{"formula": "AgCuAl2Se4", "sg": "I-42m", "xc": "DFT-r2SCAN", "cell volume V [Å³]": 368.5, "number of atoms in the cell": 16}
{"formula": "Sc2ZrIr", "sg": "Cmcm", "xc": "DFT-r2SCAN", "cell volume V [Å³]": 339.8, "number of formula units Z": 4}
{"formula": "Ni3PtS4", "sg": "P42/m", "xc": "DFT-PBE", "cell volume V (Z = 2) [Å³]": 245.8}
{"formula": "Y3Fe7B2", "sg": "P63/mmc", "xc": "DFT-r2SCAN", "cell volume V [Å³]": 338.2, "number of formula units Z": 2}
{"formula": "Hf11Ru", "sg": "Immm", "xc": "DFT-PBEsol", "cell volume V [Å³]": 495.6, "number of formula units Z": 2, "volume per atom [Å³]": 20.65}
{"formula": "niobium metal (Nb)", "sg": "Im-3m", "xc": "DFT (LDA)", "cell volume V (2 atoms) [Å³]": 34.46}
{"formula": "NiPt3O6", "sg": "Cmmm", "xc": "r2SCAN+U", "cell volume V (20 atoms) [Å³]": 223.2}
{"formula": "LiCa3CoO6", "sg": "R-3c", "xc": "DFT-r2SCAN", "cell volume V (hexagonal axes) [Å³]": 735.9, "number of atoms in the cell": 66}
{"formula": "Li4H4SeSO10", "sg": "P1", "xc": "DFT-PBEsol", "cell volume V [Å³]": 214.0, "number of formula units Z": 1}
{"formula": "In2NP", "sg": "R3m", "xc": "r2SCAN+SOC", "cell volume V (hexagonal axes, Z = 3) [Å³]": 244.4}
{"formula": "Sn2HfGeSi2N8", "sg": "Cm", "xc": "SevenNet-0+D3(BJ) (machine-learned potential)", "cell volume V (28 atoms) [Å³]": 309.4}
{"formula": "Fe2TiAl", "sg": "Fm-3m", "xc": "DFT-PBE", "cell volume V [Å³]": 197.8, "number of formula units Z": 4, "volume per atom [Å³]": 12.36}
{"formula": "β-cristobalite SiO2", "sg": "I-42d", "xc": "DFT-r2SCAN", "cell volume V (12 atoms) [Å³]": 179.0, "volume per atom [Å³]": 14.91}
{"formula": "In4AlP3Sb2", "sg": "Imm2", "xc": "DFT (LDA)", "cell volume V [Å³]": 542.0, "number of atoms in the cell": 20, "volume per atom [Å³]": 27.10}
{"formula": "Hf4In2BO", "sg": "P-3m1", "xc": "PET-OMat-S (machine-learned potential)", "cell volume V [Å³]": 145.9, "number of formula units Z": 1}
{"formula": "Na2SnTeO6", "sg": "P21/c", "xc": "DFT-r2SCAN", "cell volume V (Z = 2) [Å³]": 228.2}
{"formula": "CdZn4S4Se", "sg": "Cm", "xc": "DFT-PBEsol", "cell volume V [Å³]": 418.3, "number of atoms in the cell": 20, "volume per atom [Å³]": 20.92}
{"formula": "PtSi2P4", "sg": "P2/m", "xc": "r2SCAN+rVV10", "cell volume V [Å³]": 264.7, "number of atoms in the cell": 14}
{"formula": "Mg2Y2Au2AgZn", "sg": "P-4m2", "xc": "rVV10", "cell volume V (Z = 1) [Å³]": 168.6, "volume per atom [Å³]": 21.07}
{"formula": "K6PdTe2", "sg": "Immm", "xc": "r2SCAN+rVV10", "cell volume V [Å³]": 763.9, "number of atoms in the cell": 18}
{"formula": "La6NiIr2Pt", "sg": "R3", "xc": "DFT-r2SCAN", "cell volume V (hexagonal axes, 30 atoms) [Å³]": 898.2}
{"formula": "cubic lithium antimonide", "xc": "DFT-PBEsol", "cell volume V (16 atoms) [Å³]": 275.7}
{"formula": "InReO4", "sg": "I41/a", "xc": "DFT-r2SCAN", "cell volume V (24 atoms) [Å³]": 420.5, "volume per atom [Å³]": 17.52}
{"formula": "hexagonal gadolinia", "sg": "P-3m1", "xc": "DFT-r2SCAN", "cell volume V [Å³]": 70.98, "number of atoms in the cell": 5, "volume per atom [Å³]": 14.20}